We ran BEEF-vdW on Sc4As3S in Cmmm and found that its average volume per atom is 20.1 A^3/atom.
We ran r2SCAN+rVV10 on Ag2GeTe2Se in Cmc21 and found that its upper bound on the polar well depth is 8.8 meV atom⁻¹ and its E_nonpolar − E_polar is 8.8 meV atom⁻¹.
We ran r2SCAN on TiTcGa in I4mm and found that its titanium electric field gradient (V_zz) is -1.07 ×10²¹ V/m², its Ti quadrupolar asymmetry parameter η_Q is 0.00, its absolute value of the nuclear quadrupole coupling constant of titanium is 6.39 MHz, its maximum titanium nuclear quadrupole resonance (NQR) frequency is 1.37 MHz, its technetium electric field gradient (V_zz) is -11.3 ×10²¹ V/m² and its Tc quadrupolar asymmetry parameter η_Q is 0.00.
When Mn3GaC2 in P63/mmc is calculated with r2SCAN, the Mn–C nearest-neighbor distance is 1.93 angstrom and the Mn–Ga nearest-neighbor distance is 2.68 angstrom.